Within r2SCAN+U, Al2NiGeO6 (space group R3) (temperature: 600 K) is found to have a cubic forces at classical thermal displacements percent of harmonic of 16, a four phonon percent of heat carrying phonons scattering of 5 and a tunnelling percent of conductivity of 8. Within HSE06, Cr2B3 (space group Cmcm) is found to have a density of states within about 0.2 eV of the Fermi level of 0.321 states/eV per atom. AgRuY2 (space group P4/mmm) was studied in r2SCAN, where its resistivity times mean free path along worst axis equals 13.1 ×10⁻¹⁶ Ω m². Ga6InMg6 (space group Immm) was studied in r2SCAN, where its absorption of a small sphere in water (400 to 700 nm) equals 6.6 μm²/μm³ and its absorption of a small sphere in water (700 to 1350 nm) equals 1.2 μm²/μm³. Within PBEsol, CuNi2Se6 (space group C2/m) (ε_[010] = +2%, uniaxial) (remark: doubtful: the k-mesh, or the interpolation on it, may be too coarse) is found to have an energy relative to the unstrained cell of 2.308 meV/atom and a uniaxial stress, positive in tension of 2.162 GPa. CuPtPd2 (space group Cmmm) was studied in r2SCAN, where its interband ε2 (3 eV) equals 9.1 and its interband ε2 (5 eV) equals 4.8. YB (space group Cmcm) was studied in r2SCAN, where its electron phonon coupling lambda equals 0.43, its three lowest branches share of lambda equals 33 %, its superconducting temperature equals 0.77 K, its superconducting temperature anisotropic equals 1.2 K, its superconducting temperature by McMillan's formula equals 0.96 K and its superconducting temperature by Allen and Dynes formula equals 0.97 K. cubic HfN(100) grown on cubic RbI(100) was studied in r2SCAN+rVV10 (remark: this method failed a lab check: work of separation), where its work of separation equals 0.382 J/m². Th on Sr's site in SrThBr6 (space group Pmma) was studied in r2SCAN+rVV10 with HSE06 band edges (remark: further charges may be stable), where its transition level above valence band (+2/+1) equals 2.81 eV and its transition level below conduction band (+2/+1) equals 1.00 eV. Within r2SCAN, Ca3BaSi10O6N12 (space group P1) is found to have a largest Pockels coefficient of 1.53 pm/V, a largest n3r of 10.8 pm/V and a largest n3r over the permittivity along the field of 1.07 pm/V. Au4Ti (space group Immm) was studied in r2SCAN, where its states at Fermi level with spin-orbit coupling equals 0.48 per eV per atom. Within HSE06, Ti on Hf's site in amorphous Hf2Si2O5N2 (mean over sites) (remark: this method missed its lab check in oxides; a learned potential made the glass) is found to have a vertical level above valence band (charge -2 to -1) of 2.72 eV and a vertical level below conduction band (charge -2 to -1) of 1.74 eV.